Sr$_2$LaNi (P-3m1); r²SCAN; unit cell volume (8 atoms): 321.8 Å³; volume per atom: 40.22 Å³
scheelite-type MoPbO$_{4}$; BEEF-vdW; volume of the conventional unit cell (Z = 4): 382.1 Å³
ordered Bi$_{2}$S$_{0.5}$Te$_{2.5}$ (Cm, No. 8); HSE06+D3; volume of the unit cell: 668.4 Å³; number of atoms in the cell: 20
Ru$_{2}$FeNb$_{9}$ (C2/m, No. 12); BEEF-vdW; volume of the unit cell (24 atoms): 400.8 Å³
InGa2Al3As6 (P31m); PET-MAD-S 1.6 (machine-learned potential); cell volume V: 284.9 Å³; number of formula units Z: 1; volume per atom: 23.74 Å³
SnIn$_{2}$La (P4/mmm, No. 123); PBE; unit cell volume: 110.7 Å³; number of formula units Z: 1
Al$_{2}$PdPt (Fm-3m, No. 225); revTPSS; cell volume: 227.3 Å³; number of formula units Z: 4
Na2CO3 (C2/m); r²SCAN; conventional cell volume (24 atoms): 269.5 Å³
AgSn4 (Ccce); HSE06; unit cell volume: 512.8 Å³; number of atoms in the cell: 20
GaSiS$_{3}$ (P-31m, No. 162); r2SCAN+rVV10; volume of the unit cell (10 atoms): 199.4 Å³
TlSeCl (P2); r2SCAN+rVV10; volume of the conventional unit cell (Z = 3): 254.3 Å³
Ti$_{2}$K$_{2}$O$_{5}$ (P4/nmm, No. 129); r²SCAN; unit cell volume (18 atoms): 277.0 Å³
Ba2Rh3PdBi4 (P-4m2); r2SCAN+rVV10; unit cell volume (10 atoms): 249.9 Å³
SrCaZr2O6 (Pmm2); PBEsol; conventional cell volume: 141.3 Å³; number of atoms in the cell: 10
Ir3Au2B2 (P63/mmc); r²SCAN; cell volume V: 184.2 Å³; number of formula units Z: 2
ZnY$_{2}$Ge (C2/m, No. 12); r²SCAN; conventional cell volume (Z = 2): 178.6 Å³
alpha-VSr$_{2}$O$_{4}$ (I4/mmm, No. 139); r2SCAN+U; unit cell volume (Z = 2): 186.9 Å³
BiPdNiCs$_{4}$P$_{3}$ (Amm2, No. 38); r²SCAN; unit cell volume: 1351 Å³; number of formula units Z: 4
ZnCuAuRh (F-43m, No. 216); r²SCAN; unit cell volume: 221.1 Å³; number of formula units Z: 4
CoSmSi (P4/nmm, No. 129); PBEsol; unit cell volume (Z = 2): 106.1 Å³
FeRhBaO$_{4}$ (Pmmn, No. 59); PBE+U; volume of the conventional unit cell: 405.7 Å³; number of formula units Z: 4; volume per atom: 14.49 Å³
In3Al3P5Sb (Cm); HISS; volume of the unit cell (Z = 2): 575.6 Å³; volume per atom: 23.98 Å³
Ba$_{2}$Se$_{3}$ (P-1, No. 2); HSE06; unit cell volume (5 atoms): 170.6 Å³; volume per atom: 34.12 Å³
Nb$_{2}$LaCuO$_{7}$ (I-4m2, No. 119); PBEsol; unit cell volume (22 atoms): 283.1 Å³; volume per atom: 12.87 Å³